According to hybrid DFT (HSE06), wolframite InO₄Ta has a conventional cell volume of 144.7 Å³ and a number of formula units Z of 2.

According to DFT (LDA), Hg₂S₃TeZn₂ (space group No. 156) has a volume of the unit cell of 186.6 Å³, a number of formula units Z of 1 and a volume per atom of 23.33 Å³.

At the r2SCAN+U level, CsMnO₂ (space group No. 15) shows a unit cell volume (16 atoms) of 379.0 Å³.

At the DFT (PBEsol) level, GeNiRhSi₃ (space group No. 6) shows a unit-cell volume of 174.6 Å³, a number of formula units Z of 2 and a volume per atom of 14.55 Å³.

At the PET-MAD-S 1.6 (machine-learned potential) level, CdHg₃Se₅Zn (space group No. 44) shows a unit cell volume (20 atoms) of 561.0 Å³ and a volume per atom of 28.05 Å³.

At the hybrid DFT (HSE06) level, AsCuMg (space group No. 62) shows a cell volume V of 197.0 Å³ and a number of formula units Z of 4.

According to DFT (PBEsol), Pr2BiO2 (space group I4/mmm) has a unit-cell volume of 205.9 Å³, a number of atoms in the cell of 10 and a volume per atom of 20.59 Å³.

At the r2SCAN+rVV10 level, AlCr₄GaLu₂ (space group No. 166) shows a volume of the conventional unit cell (hexagonal axes) of 415.7 Å³, a number of atoms in the cell of 24 and a volume per atom of 17.32 Å³.

At the PET-OMAD-S (machine-learned potential) level, HgSeTe₂Zn₂ (space group No. 119) shows a unit cell volume of 336.7 Å³ and a number of formula units Z of 2.

According to DFT (r2SCAN), CrF₆Nb (space group No. 139) has a volume of the unit cell of 273.8 Å³ and a number of formula units Z of 2.

According to DFT (PBEsol), Ru2PdNi3GeSi2 (space group Amm2) has a volume of the unit cell (Z = 2) of 220.4 Å³ and a volume per atom of 12.25 Å³.

According to DFT (r2SCAN), Sc2TiO5 (space group Cmc21) has a cell volume of 399.4 Å³ and a number of formula units Z of 4.

At the DFT (r2SCAN) level, Nb₆OsPt (space group No. 200) shows a volume of the unit cell of 137.4 Å³, a number of atoms in the cell of 8 and a volume per atom of 17.18 Å³.

According to DFT (LDA), AuCa₂NRh (space group No. 123) has a unit cell volume of 89.05 Å³ and a number of atoms in the cell of 5.

At the r2SCAN+D3(BJ) level, Al₂O₆SrZr (space group No. 123) shows a conventional cell volume (Z = 1) of 99.09 Å³.

According to DFT (r2SCAN), AlNbO₆Pt (space group No. 60) has a unit cell volume of 370.4 Å³ and a number of atoms in the cell of 36.

At the r2SCAN+rVV10 level, CdZnBe2Te4 (space group I-42m) shows a volume of the unit cell of 425.9 Å³ and a number of formula units Z of 2.

According to HSE06+D3, bowieite (Rh₂S₃) has a unit cell volume (Z = 4) of 299.4 Å³.

At the TM level, Al₂Bi₃Ga (space group No. 44) shows a unit cell volume (12 atoms) of 379.2 Å³.

According to GFN1-xTB (tight binding), Ge₃Sn (space group No. 160) has a unit cell volume (hexagonal axes) of 314.3 Å³ and a number of formula units Z of 3.

According to DFT (PBEsol), Ag₃AuTi₂ (space group No. 99) has a unit cell volume of 98.59 Å³ and a number of atoms in the cell of 6.

According to r2SCAN+rVV10, C4H7N5O (space group P-1) has a unit-cell volume of 283.6 Å³ and a number of formula units Z of 2.

At the DFT (r2SCAN) level, Gd₂In₈Ir (space group No. 123) shows a volume of the conventional unit cell of 261.0 Å³ and a number of atoms in the cell of 11.

At the DFT (r2SCAN) level, AgAu₃Ca₂Ge₂S₄Se₄ (space group No. 3) shows a volume of the unit cell (Z = 1) of 405.5 Å³.